Simulation summary

Crystal; Symmetry; Theory; Remark; Result
orthorhombic Al2GaN4P; Pmm2; PBE+D3(BJ); -; "cell volume V 99.87 Å³; number of atoms in the cell 8"
orthorhombic La3O16V4Y; C222; PBE+U; -; "cell volume V 726.7 Å³; number of formula units Z 2"
orthorhombic CoGaSc; Pnma; r²SCAN; -; "cell volume V 185.0 Å³; number of atoms in the cell 12; volume per atom 15.42 Å³"
CrAl3; I4/mmm; MACE-MPA-0 (machine-learned potential); -; cell volume V (8 atoms) 113.7 Å³
Pd2Sn4Sb; R-3m; GGA-PBEsol; -; cell volume V (hexagonal axes, Z = 3) 496.8 Å³
Pd7Au3; C2/m; r²SCAN; -; "cell volume V 314.0 Å³; number of formula units Z 2; volume per atom 15.70 Å³"
BAlAs2; Pmn21; SevenNet-l3i5+D3(BJ) (machine-learned potential); -; "cell volume V 140.1 Å³; number of formula units Z 2"
tetragonal C4CoHgN4Se4; I-4; GGA-PBEsol; doubtful: it relaxed to a cell whose proportions differ from the given one's by over 8%; cell volume V (28 atoms) 604.3 Å³
rhombohedral Be4Te5Zn; R3m; r²SCAN; -; "cell volume V (hexagonal axes) 714.3 Å³; number of formula units Z 3"
monoclinic Se3SnTeW; C2/m; PET-OMAD-S (machine-learned potential); -; cell volume V (Z = 4) 648.3 Å³
rhombohedral Ba3V2O8 (barium orthovanadate); R-3m; PET-OMat-S (machine-learned potential); -; "cell volume V (hexagonal axes) 651.6 Å³; number of formula units Z 3; volume per atom 16.71 Å³"
rhombohedral Ga2InO6Sc; R3; SevenNet-0 (machine-learned potential); -; cell volume V (hexagonal axes, 30 atoms) 338.2 Å³